When Cu2HfTe3 (Imm2) is calculated with PBEsol, the conventional cell volume (Z = 2) is 331.3 Å³ and the volume per atom is 27.61 Å³.
We ran r2SCAN on HNaTe (C2) (remark: doubtful) and found that its conventional cell volume (12 atoms) is 377.2 Å³ and its volume per atom is 31.43 Å³.
When Be15Cu8Ta6 (Fm-3m) is calculated with r2SCAN, the conventional cell volume (Z = 4) is 1246 Å³ and the volume per atom is 10.74 Å³.
When HgNa2S3SeSi (Cm) is calculated with r²SCAN+D3(BJ)-ATM, the conventional cell volume (16 atoms) is 366.0 Å³.
We ran PBEsol on CrFePt6 (P4/mmm) and found that its conventional cell volume (Z = 1) is 115.4 Å³.
When GaKSe2 (I4/mcm) is calculated with PET-MAD-S 1.6 (machine-learned potential), the conventional cell volume is 421.0 Å³ and the number of formula units Z is 4.
We ran r2SCAN on C4TiZr3 (Pm-3m) and found that its conventional cell volume is 99.54 Å³ and its number of atoms in the cell is 8.
We ran r2SCAN on PRbTl (C2/m) and found that its conventional cell volume (Z = 4) is 364.3 Å³.
When GaInNSb (R3m) is calculated with rVV10, the conventional cell volume (hexagonal axes, Z = 3) is 254.9 Å³.
We ran r2SCAN on KLaTe2 (R-3m) and found that its conventional cell volume (hexagonal axes) is 471.2 Å³ and its number of formula units Z is 3.
When CdSn2Zn3O6 (Pmm2) is calculated with PBE+D3(BJ), the conventional cell volume (12 atoms) is 188.8 Å³ and the volume per atom is 15.73 Å³.
We ran r²SCAN+rVV10 on As2Gd3NaS2 (R-3m) and found that its conventional cell volume (hexagonal axes, 48 atoms) is 1164 Å³.
We ran PET-OMAD-S (machine-learned potential) on Cd3HgTe5Zn (P1) and found that its conventional cell volume is 659.2 Å³ and its number of formula units Z is 2.
When In2GaAlN4 (P3m1) is calculated with SevenNet-0+D3(BJ) (machine-learned potential), the conventional cell volume is 106.5 Å³ and the number of atoms in the cell is 8.
When C2SnTi3 MAX phase (P63/mmc) is calculated with r²SCAN+rVV10, the conventional cell volume (Z = 2) is 158.0 Å³ and the volume per atom is 13.17 Å³.
When In2GaAlSb4 (Cm) is calculated with r2SCAN, the conventional cell volume is 512.3 Å³ and the number of atoms in the cell is 16.
When GaV5 (P2/m) is calculated with r2SCAN, the conventional cell volume is 80.42 Å³ and the number of formula units Z is 1.
We ran r2SCAN on ClHoO3Te (Pnma) and found that its conventional cell volume (Z = 4) is 462.7 Å³.
When Al6F19 (P1) is calculated with r2SCAN, the conventional cell volume (50 atoms) is 563.0 Å³ and the volume per atom is 11.26 Å³.
When Ag2GaInSSe3 (P1) is calculated with PBEsol, the conventional cell volume is 198.4 Å³ and the number of formula units Z is 1.
We ran MACE-MPA-0 (machine-learned potential) on Al2In2KNa3 (P-4m2) and found that its conventional cell volume is 202.3 Å³ and its number of atoms in the cell is 8.
When GaLa2Pd5Pt (Cm) is calculated with r2SCAN, the conventional cell volume (Z = 2) is 343.3 Å³.
When Cu2GeSr (R-3m) is calculated with MACE-MPA-0 (machine-learned potential), the conventional cell volume (hexagonal axes) is 252.8 Å³, the number of formula units Z is 3 and the volume per atom is 21.07 Å³.
We ran r²SCAN+D3(BJ) on HS2V (R3m) and found that its conventional cell volume (hexagonal axes) is 156.6 Å³ and its number of formula units Z is 3.
We ran r²SCAN+D3(BJ) on Hf2S6V (R-3) and found that its conventional cell volume (hexagonal axes) is 560.1 Å³, its number of formula units Z is 3 and its volume per atom is 20.75 Å³.
When wolframite-type MnO4Re is calculated with r²SCAN+U, the conventional cell volume is 137.0 Å³, the number of atoms in the cell is 12 and the volume per atom is 11.42 Å³.
When Cs6Cu12Mo2ReS4ScSe12Te8Ti2 (Pm) is calculated with r2SCAN, the conventional cell volume (48 atoms) is 1394 Å³.
We ran rigid-ion Morse (force field) on CaGeO5Sn (C2/c) and found that its conventional cell volume is 422.3 Å³, its number of atoms in the cell is 32 and its volume per atom is 13.20 Å³.
We ran PBE on β-quartz GeO2 and found that its conventional cell volume is 151.7 Å³, its number of atoms in the cell is 9 and its volume per atom is 16.86 Å³.
We ran r2SCAN on NaCu2O2 (Pnma) and found that its conventional cell volume (Z = 4) is 236.6 Å³.
When Bi2S3 (R-3m) is calculated with optB88-vdW, the conventional cell volume (hexagonal axes, Z = 3) is 404.0 Å³ and the volume per atom is 26.93 Å³.
When Br6Cu2Zr (C2/m) is calculated with r²SCAN+rVV10, the conventional cell volume (18 atoms) is 496.4 Å³ and the volume per atom is 27.58 Å³.